At the DFT (r2SCAN) level, CuFe(NO)(CN)5 (I4mm) shows a ⟨V_Bader⟩(Cu) of 9.7 Å^3, a ⟨V_Bader⟩(Fe) of 7.5 Å^3, a ⟨V_Bader⟩(C) of 10.8 Å^3, a ⟨V_Bader⟩(O) of 15.7 Å^3 and a ⟨V_Bader⟩(N) of 18.5 Å^3. According to DFT (r2SCAN), non-crystalline silicon magnesium yttrium oxynitride (Mg/(Si+Mg+Y) = 0.28, Y/(Si+Mg+Y) = 0.21, N/(N+O) = 0.28) (remark: a learned potential made the glass) has a ΔEf of -2.563 eV/atom. According to DFT (r2SCAN), orthorhombic KAuS(010) surface (Ccc2, #37) has a surface formation energy of 0.32 J/m². According to r2SCAN+SOC, rhombohedral Bi6MoO12 (R-3, #148) has an intrinsic Seebeck coefficient at 900 K with DOS scattering of 219 μV/K.